1. magnesium cobalt manganese oxide (MgCo3MnO8) (space group No. 5): r²SCAN+U lattice vibrational free energy at 50 K 83 meV atom⁻¹, lattice vibrational free energy at 100 K 82 meV atom⁻¹, lattice vibrational free energy at 200 K 77 meV atom⁻¹, lattice vibrational free energy at 298 K 67 meV atom⁻¹, lattice vibrational free energy at 600 K 3 meV atom⁻¹, lattice vibrational free energy at 1000 K -136 meV atom⁻¹
2. Na2HPO4 (space group P21/c): DFT-r2SCAN lattice vibrational free energy at 50 K 106 meV atom⁻¹, lattice vibrational free energy at 100 K 104 meV atom⁻¹, lattice vibrational free energy at 200 K 95 meV atom⁻¹, lattice vibrational free energy at 298 K 79 meV atom⁻¹, lattice vibrational free energy at 600 K 1 meV atom⁻¹, lattice vibrational free energy at 1000 K -153 meV atom⁻¹